First-principles data

## Ra2CeNbO6 [No. 12]
r2SCAN+U results
unit cell volume: 330.8 Å³
number of atoms in the cell: 20

## Ag3CuAl4Te8 [No. 81]
DFT-PBEsol results
volume of the conventional unit cell (Z = 1): 466.2 Å³
volume per atom: 29.14 Å³

## Co3CuN [Pm-3m]
DFT-r2SCAN results
unit cell volume: 51.55 Å³
number of atoms in the cell: 5

## V2GaC [P63/mmc]
DFT-r2SCAN results
volume of the unit cell (Z = 2): 94.16 Å³

## HfMn3CuZn [No. 160]
DFT-r2SCAN results
unit-cell volume (hexagonal axes): 232.8 Å³
number of atoms in the cell: 18

## Sr2TiSnO6 [No. 123]
PBEsol+U results
unit cell volume: 128.3 Å³
number of formula units Z: 1

## MgPt6Ga8 [No. 148]
DFT-r2SCAN results
cell volume V (hexagonal axes, 45 atoms): 742.0 Å³

## NaAg(CN)2 [No. 194]
DFT-r2SCAN results
volume of the unit cell: 206.5 Å³
number of atoms in the cell: 12